Simulation summary

formula  space group  theory  remark  result
Mg$_{2}$HgO$_{3}$  R$\bar{3}$m, No. 166  HSE06  -  unit cell volume (hexagonal axes, 18 atoms) 212.6 Å³; volume per atom 11.81 Å³
SiGe  P4$_{1}$22, No. 91  r2SCAN  -  unit cell volume 170.7 Å³; number of formula units Z 4
CdHgS$_{2}$  Cm, No. 8  Stillinger-Weber (force field)  -  unit cell volume 399.7 Å³; number of formula units Z 4; volume per atom 24.98 Å³
AgCoZnGa  F-43m  AM05  -  unit cell volume 214.7 Å³; number of atoms in the cell 16
ScMgZnAl  F-43m  r2SCAN  -  unit cell volume 292.2 Å³; number of atoms in the cell 16; volume per atom 18.26 Å³
AlPS$_{2}$TeSe  P1, No. 1  LDA  -  unit cell volume (6 atoms) 145.0 Å³
Al$_{4}$TeSe$_{2}$S  P3m1, No. 156  MACE-MPA-0+D3(BJ) (machine-learned potential)  -  unit cell volume 201.7 Å³; number of atoms in the cell 8; volume per atom 25.21 Å³
ScPd$_{2}$Al$_{3}$  P6/mmm, No. 191  r²SCAN-L  -  unit cell volume (6 atoms) 99.65 Å³
Cs2TlAuBr6  Fm-3m  PET-OMAD-S (machine-learned potential)  -  unit cell volume 1348 Å³; number of formula units Z 4; volume per atom 33.71 Å³
Hf$_{5}$TiC$_{2}$N$_{4}$  C2/m, No. 12  PET-MAD-S 1.6 (machine-learned potential)  -  unit cell volume 278.7 Å³; number of formula units Z 2
In2GaAlSe6  R3  PBEsol  -  unit cell volume (hexagonal axes) 690.4 Å³; number of formula units Z 3; volume per atom 23.01 Å³
lanthanum gallium garnet  Ia$\bar{3}$d, No. 230  r2SCAN  -  unit cell volume 2030 Å³; number of formula units Z 8
Hf$_{2}$Fe  Fd$\bar{3}$m, No. 227  r2SCAN  -  unit cell volume (Z = 32) 1752 Å³
CrFeCoGe  F$\bar{4}$3m, No. 216  r2SCAN  doubtful: the cells may be in different spin or electronic states, so their differences needn't come from the stated change  unit cell volume 195.3 Å³; number of formula units Z 4; volume per atom 12.21 Å³
Zn$_{6}$Ge$_{3}$Se$_{5}$S$_{7}$  P222$_{1}$, No. 17  r2SCAN  -  unit cell volume 932.4 Å³; number of atoms in the cell 42
Sr$_{24}$HfGe$_{7}$O$_{40}$  Imm2, No. 44  r²SCANh  -  unit cell volume (144 atoms) 2147 Å³
BaCaMgTe3  Cmcm  vdW-DF3-opt2  -  unit cell volume (Z = 4) 809.9 Å³
NaMnPO$_{5}$  P$\bar{1}$, No. 2  MACE-MPA-0 (machine-learned potential)  -  unit cell volume 176.2 Å³; number of atoms in the cell 16
VFeNi2  P4/mmm  BEEF-vdW  doubtful  unit cell volume (Z = 1) 45.96 Å³; volume per atom 11.49 Å³
IrO$_{3}$F  P$\bar{1}$, No. 2  r²SCAN+rVV10  -  unit cell volume (20 atoms) 260.4 Å³
RuIr  C2/m, No. 12  PET-MAD-S 1.6 (machine-learned potential)  -  unit cell volume 111.3 Å³; number of atoms in the cell 8
lithium hexafluoroarsenate(V)  Fm$\bar{3}$m, No. 225  r²SCAN+D3(BJ)-ATM  -  unit cell volume (Z = 4) 416.9 Å³
W2Si3C5  Imm2  r2SCAN  -  unit cell volume (Z = 2) 230.5 Å³
orthorhombic lanthanum lutetium oxide  -  CHGNet 0.3.0 (machine-learned potential)  -  unit cell volume 294.5 Å³; number of atoms in the cell 20